Simulation summary

| Compound | Space group | Theory | Remark | Result |
|---|---|---|---|---|
| Sr6Pb2SO | Fm-3m, cubic | HSE | - | cell volume V (Z = 4) 1268 Å³ |
| CaCoF6 | R-3m, rhombohedral | GGA-PBEsol | doubtful | cell volume V (hexagonal axes, 24 atoms) 269.0 Å³ |
| MoNi2Cu | C2/m, monoclinic | r²SCAN | - | cell volume V 572.2 Å³; number of formula units Z 12; volume per atom 11.92 Å³ |
| CsAuZnSe2 | Cmme, orthorhombic | GGA-PBEsol | - | cell volume V (Z = 4) 559.6 Å³ |
| Hg2STe | P3m1 | r²SCAN | - | cell volume V 245.0 Å³; number of atoms in the cell 8 |
| SrSnN2 | I-42d, tetragonal | r²SCAN+rVV10 | - | cell volume V 267.8 Å³; number of formula units Z 4; volume per atom 16.74 Å³ |
| CaCdO2 | R-3m, rhombohedral | r²SCAN | - | cell volume V (hexagonal axes, Z = 3) 159.7 Å³ |
| Ba2MoO5 | P1, triclinic | r²SCAN | - | cell volume V (Z = 4) 622.1 Å³ |
| Cs2Nb3TcO12 | Pmn21 | r²SCAN | - | cell volume V (36 atoms) 573.5 Å³ |
| thallium cadmium triiodide | Cmcm, orthorhombic | GGA-PBE | - | cell volume V 777.8 Å³; number of formula units Z 4 |
| Cs2Tl3InI6 | C2/m, monoclinic | r²SCAN+rVV10 | - | cell volume V 1113 Å³; number of formula units Z 2; volume per atom 46.37 Å³ |
| CdZnSeTe | Pmm2, orthorhombic | Stillinger-Weber (force field) | - | cell volume V 112.0 Å³; number of formula units Z 1; volume per atom 28.01 Å³ |
| Sc4InSnC2 | P-6m2, hexagonal | r²SCAN+SOC | - | cell volume V 147.0 Å³; number of formula units Z 1 |
| MgTiIrGa | F-43m | GGA-PBEsol | - | cell volume V (16 atoms) 235.6 Å³; volume per atom 14.73 Å³ |
| Cs2RbKH4 | Cmmm, orthorhombic | r²SCAN+D3(BJ) | - | cell volume V (16 atoms) 455.0 Å³ |
| PdCl3F | Cm, monoclinic | r²SCAN | - | cell volume V 406.4 Å³; number of atoms in the cell 20; volume per atom 20.32 Å³ |
| Y2LuZn6Al6 | Fmmm, orthorhombic | HSE | - | cell volume V (60 atoms) 1101 Å³; volume per atom 18.34 Å³ |
| CsYCdBr6 | P312, trigonal | DFT-LDA | - | cell volume V 336.2 Å³; number of atoms in the cell 9 |
| zinc-blende gallium phosphide | - | GGA-PBE | - | cell volume V (8 atoms) 167.3 Å³; volume per atom 20.92 Å³ |
| alpha-lead fluoride | - | SevenNet-0 (machine-learned potential) | - | cell volume V (12 atoms) 201.3 Å³; volume per atom 16.77 Å³ |
| Si2Ge5C | P-42m, tetragonal | r²SCAN | - | cell volume V (8 atoms) 153.3 Å³; volume per atom 19.16 Å³ |
| TiRuSi2 | Pmn2_1, orthorhombic | GGA-PBE | - | cell volume V 112.7 Å³; number of formula units Z 2 |
| AgWF8 | P6_3mc, hexagonal | r²SCAN+U | - | cell volume V (20 atoms) 282.0 Å³ |
| ScNiCu | Cmcm, orthorhombic | r²SCAN | - | cell volume V (12 atoms) 174.1 Å³ |